Calculated properties

With r²SCAN, we obtain for Cu2WO5 (space group C2/m) (at 300 K) a frequency at which the normalised accumulated lattice thermal conductivity reaches 50% of 40 cm-1 and a frequency at which the normalised accumulated lattice thermal conductivity reaches 90% of 241 cm-1.

With r²SCAN with spin–orbit coupling, we obtain for hole-type charge carriers in BaSrMgAsP (space group Cmc2₁) a thermoelectric power at 600 K and a carrier density of 1e+18 cm⁻³ of 601 uV/K, a thermoelectric power at 600 K and a carrier density of 1e+19 cm⁻³ of 405 uV/K, a thermoelectric power at 600 K and a carrier density of 1e+20 cm⁻³ of 228 uV/K and a thermoelectric power at 600 K and a carrier density of 1e+21 cm⁻³ of 93 uV/K.

With r²SCAN+U, we obtain for Rb4AcNp3O12 (space group C2/m) an electric field gradient (EFG) V_zz at actinium nuclei of 5.10 ×10²¹ V/m² and a η of the EFG at Ac of 0.01.

With r²SCAN, we obtain for Mg3Pt4Si2 (space group C2/m) a C11 of 146 GPa, a C12 of 130 GPa, a C13 of 91.7 GPa, a C22 of 242 GPa, a C23 of 97.8 GPa and a C33 of 146 GPa.